Calculations on TaWC₂ [P6̄m2, #187] with r2SCAN yield a unit cell volume (4 atoms) of 43.85 Å³.
Calculations on Lu₁₄Si₁₄O₄₇ [Cm, #8] with r2SCAN yield a unit cell volume of 1928 Å³ and a number of formula units Z of 2.
Calculations on AgPdIn2Bi2 [F222] with PET-OMat-S (machine-learned potential) yield a unit cell volume of 583.1 Å³, a number of formula units Z of 4 and a volume per atom of 24.30 Å³.
With r2SCAN+D3(BJ), we obtain for Rb₂Ag₂TiSe₄ [C222, #21] a unit cell volume (18 atoms) of 509.0 Å³ and a volume per atom of 28.28 Å³.
Calculations on LiMnTe₂ [P312, #149] with r2SCAN yield a unit cell volume of 283.9 Å³, a number of atoms in the cell of 12 and a volume per atom of 23.66 Å³.
With r2SCAN+U, we obtain for Ca₂Cr₂O₅ [Ima2, #46] a unit cell volume (Z = 4) of 440.6 Å³ and a volume per atom of 12.24 Å³.
With SevenNet-0 (machine-learned potential), we obtain for In2Ga5P5Sb2 [R3m] a unit cell volume (hexagonal axes) of 1043 Å³, a number of atoms in the cell of 42 and a volume per atom of 24.84 Å³.
With N12, we obtain for V₅Tl [Cmmm, #65] a unit cell volume of 172.9 Å³ and a number of formula units Z of 2.
With r2SCAN, we obtain for Ti₄AlSiC₂ [P6̄m2, #187] a unit cell volume of 106.8 Å³, a number of formula units Z of 1 and a volume per atom of 13.35 Å³.
Calculations on Au₃Sn [Pmmn, #59] with PBEsol yield a unit cell volume of 148.1 Å³ and a number of atoms in the cell of 8.
With PBEsol, we obtain for Ti₃Al [P6₃/mmc, #194] a unit cell volume of 129.1 Å³, a number of atoms in the cell of 8 and a volume per atom of 16.14 Å³.
With r2SCAN+rVV10, we obtain for NaMgAs [P4/nmm, #129] a unit cell volume (Z = 2) of 135.5 Å³ and a volume per atom of 22.59 Å³.
Calculations on NbVZn6 [P4/mmm] with PBE yield a unit cell volume of 116.6 Å³, a number of atoms in the cell of 8 and a volume per atom of 14.58 Å³.
Calculations on NbOCl2 [C2] with vdW-DF2 yield a unit cell volume of 348.5 Å³ and a number of atoms in the cell of 16.
With r2SCAN, we obtain for GeRhF6 [R-3] a unit cell volume (hexagonal axes) of 293.5 Å³ and a number of formula units Z of 3.
Calculations on SbF3 [Ama2] with r2SCAN yield a unit cell volume (16 atoms) of 262.6 Å³.